DFT results

When the V_{Cs} defect in cesium cadmium tin selenide (Cs2CdSn3Se8) (P212121, no. 19) (on the 4a site, fractional coordinates 0.25, 0.88, 0.05) is calculated with r2SCAN+rVV10 with HSE06 band edges (remark: further charges may be stable), the zero phonon line (electron capture at charge 0) is 1.53 eV, the relaxation energy (electron capture at charge 0) is 0.62 eV, the mean phonon energy (electron capture at charge 0) is 15 meV, the lower bound on the Huang Rhys factor (electron capture at charge 0) is 41.9, the classical barrier to nonradiative capture (electron capture at charge 0) is 0.33 eV and the emission peak if radiative (electron capture at charge 0) is 0.91 eV.